r²SCAN+U+rVV10 gives monoclinic PbHgMn₂Cl₈ [#10] a volume of the conventional unit cell (12 atoms) of 301.6 Å³ and a volume per atom of 25.13 Å³. r2SCAN meta-GGA predicts that orthorhombic scandium disilicide [#63] has a volume of the conventional unit cell (12 atoms) of 201.7 Å³. r2SCAN meta-GGA gives orthorhombic LaMg₃Pt₂ [#71] a volume of the conventional unit cell of 518.9 Å³ and a number of formula units Z of 4. optB88-vdW predicts that hexagonal ScAgSi [#187] has a volume of the conventional unit cell (Z = 1) of 52.81 Å³ and a volume per atom of 17.60 Å³. SevenNet-l3i5 (machine-learned potential) gives trigonal Co₆NiTi₂Si₂ [#156] a volume of the conventional unit cell (11 atoms) of 132.4 Å³ and a volume per atom of 12.03 Å³. HSE06 hybrid DFT predicts that ZrHfAg [P4/nmm] has a volume of the conventional unit cell (6 atoms) of 128.1 Å³ and a volume per atom of 21.34 Å³. PET-OMat-S (machine-learned potential) gives Mg3HfTi2N6 [C2/m] a volume of the conventional unit cell (24 atoms) of 250.8 Å³. r²SCAN+U gives monoclinic HeCo₂F₆ [#5] a volume of the conventional unit cell (Z = 2) of 220.5 Å³.